Computed values

* BeTiCTe (I212121): PBEsol (remark: doubtful: it relaxed to a cell whose proportions differ from the given one's by over 8%) unit cell volume 277.2 Å³, number of formula units Z 4, volume per atom 17.33 Å³
* monoclinic MgOTa (C2/m): r²SCAN volume of the unit cell 1927 Å³, number of atoms in the cell 156
* monoclinic Ag$_2$O$_7$Se$_2$ (C2/m): r²SCAN cell volume 333.5 Å³, number of formula units Z 2
* wurtzite MgSe (P6$_3$mc): PBEsol unit cell volume 104.6 Å³, number of formula units Z 2
* cubic Co$_{16}$Cu$_3$NiTi$_4$ (P$\bar{4}$3m): EAM (force field) unit cell volume (Z = 1) 301.9 Å³, volume per atom 12.58 Å³
* PtS2 (Pa-3): PBE+D3(BJ) unit-cell volume (12 atoms) 198.3 Å³
* orthorhombic Pd$_2$PtTi (Cmcm): r²SCAN conventional cell volume (16 atoms) 237.8 Å³
* orthorhombic N$_2$OSc$_3$ (Immm): r²SCAN cell volume 134.5 Å³, number of formula units Z 2